Formula, Symmetry, Functional, Result
CuNiF₅, Immm, r2SCAN+U, energy separation to the next valence band of the same spin 0.02 eV
Rb2YNpS4, P2/m, r2SCAN+rVV10, energy separation to the next valence band of the same spin 0.00 eV
Li2MnN2, P-3m1, r2SCAN meta-GGA, energy separation to the next valence band of the same spin 0.00 eV
K2Zn2MnTe4, C2/m, r2SCAN+rVV10, energy separation to the next valence band of the same spin 0.65 eV
Rb₂KFeOF₅, I4mm, r2SCAN+U, energy separation to the next valence band of the same spin 0.00 eV; energy offset to the valence-band maximum of the other spin channel 0.27 eV
K2NpGeS4, P2/m, r2SCAN+rVV10, energy separation to the next valence band of the same spin 0.28 eV
Na₄RuN₃, Cc, r2SCAN meta-GGA, energy separation to the next valence band of the same spin 1.26 eV
Ac₂OsO₆, P2₁/c, r2SCAN meta-GGA, energy separation to the next valence band of the same spin 0.03 eV
FeNpTiO₆, P4₂nm, r2SCAN+U, energy separation to the next valence band of the same spin 0.86 eV
Sr₂SnIrO₆, P2₁/c, r2SCAN meta-GGA, energy separation to the next valence band of the same spin 0.00 eV
Tl₂BiPuSe₄, P2/m, r2SCAN+rVV10, energy separation to the next valence band of the same spin 0.00 eV
C₁₁H₁₇CoNO₇S₂, C2/c, r2SCAN+rVV10, energy separation to the next valence band of the same spin 0.00 eV; energy offset to the valence-band maximum of the other spin channel 0.54 eV
Rb₃RuOF₅, I4mm, r2SCAN meta-GGA, energy separation to the next valence band of the same spin 0.36 eV
Sr2LuOsO6, P21/c, r2SCAN meta-GGA, energy separation to the next valence band of the same spin 0.16 eV
TiNiIrAl, F-43m, r2SCAN meta-GGA, energy separation to the next valence band of the same spin 0.00 eV
YBiRu₂O₇, Imma, r2SCAN meta-GGA, energy separation to the next valence band of the same spin 0.00 eV